Formula & Symmetry & Case & Functional & Remark & Result & experimental value \\
\hline
cubic Ca1 O4 Pd3 & Pm-3n, No. 223 & temperature: 300 & Boltzmann equation in PET-MAD, on a structure that the potential relaxed and DFT didn't & - & direction-averaged lattice thermal conductivity at room temperature from the phonon BTE with a machine-learning interatomic potential 11.14 W/m·K; lattice thermal conductivity (LTC) along the highest-LTC direction, MLFF-based BTE, 300 K 11.14 W/m·K; lowest directional lattice thermal conductivity at room temperature from the Boltzmann transport equation with a machine-learning interatomic potential 11.14 W/m·K; κL,max/κL,min at room temperature (MLIP, BTE) 1.00; mean lattice contribution to the thermal conductivity at room temperature with all elements monoisotopic (Boltzmann equation, machine-learnt potential) 11.64 W/m·K; mean ratio of phonon linewidth to phonon frequency at room temperature from the Boltzmann equation with MLIP force constants 1.58 % & - \\
cubic Ag2 Al1 Y1 & Fm-3m, No. 225 & - & HSE06 hybrid DFT & - & computed bandgap energy 0.0 eV & - \\
trigonal Al1 Bi1 Ir1 O6 & P-31c, No. 163 & - & r2SCAN meta-GGA & may be too low, without LO-TO splitting & phonon cut-off frequency ν_max 702 cm⁻¹ & - \\
trigonal PtSe2(0001)/rhombohedral RbErS2(10-14) stack & - & - & r2SCAN+rVV10 & - & shortest film–substrate distance 3.31 Å; interface dipole Δ 0.65 eV & - \\
Hf5Si3/Si(110) metal-semiconductor junction, with Sn segregated at the interface & - & - & r2SCAN meta-GGA & - & γ_int 1.03 J/m^2 & - \\
Sr3NiSn3 & C2/m & - & r2SCAN meta-GGA & - & DOS at EF 0.46 per eV per atom & - \\
orthorhombic Ba1 Cu1 Mg2 S4 & Cmcm, No. 63 & - & r2SCAN meta-GGA & - & DOS at EF 0.52 per eV per atom & - \\
monoclinic Cu1 Ni1 O2 & C2/m, No. 12 & biaxial ε∥ = +0.5%, (001) plane & r2SCAN meta-GGA & doubtful & longest Cu–neighbour distance in the first coordination sphere 1.967 Å; strain perpendicular to the (001) plane -0.432 % & - \\
orthorhombic SrCaGe(100)/monoclinic ZnWO4(010) stack & - & - & r2SCAN+rVV10 & - & ideal work of separation 1.12 J/m^2; shortest film–substrate distance 2.32 Å; interface dipole Δ -1.81 eV & - \\
monoclinic Ag2 Ga6 Mg1 & P2_1/c, No. 14 & - & r2SCAN meta-GGA & - & atomic volume 19 Å3/atom & - \\
irarsite (IrAsS) & P2_13, No. 198 & hole carriers & r2SCAN + SOC & - & largest ratio of power factor to scattering time at room temperature with a thermopower of at least 100 μV/K in magnitude 19 ×10¹⁰ W/(m K² s) & - \\
Lu2Rh3Al9 & Cmcm & - & r2SCAN meta-GGA & - & electron group velocity at the Fermi surface 4.82 10⁵ m/s & - \\
Tl-2212 (Tl-2212) & - & - & r2SCAN+U & - & DOS at EF 0.069 per eV per atom & - \\
monoclinic Bi2Te3 (bismuth telluride) & P2_1/m, No. 11 & - & optB88-vdW & - & direction-averaged hole mass mh (harmonic mean) 0.363 m₀ & Bi2Te3 (R-3m): hole mass = 0.21 m_e (300 K) \\
monoclinic Dy1 Na1 Ni1 O6 W1 & P2_1, No. 4 & - & r2SCAN+U & 4f levels left out & energy above the ground-state hull 2 meV/atom; calculated density 7.70 g/cm³; net magnetic moment excluding 4f moments 0.00 μB per formula unit & - \\
HfAs2O7 & C2/c & - & r2SCAN meta-GGA & - & EFG tensor eigenvalue Vzz for Hf 7.61 ×10²¹ V/m²; (Vxx − Vyy)/Vzz at the Hf site 0.61; magnitude of the Hf quadrupole coupling constant 620 MHz; maximum hafnium nuclear quadrupole resonance (NQR) frequency 128 MHz; EFG tensor eigenvalue Vzz for As 10.1 ×10²¹ V/m²; (Vxx − Vyy)/Vzz at the As site 0.15 & - \\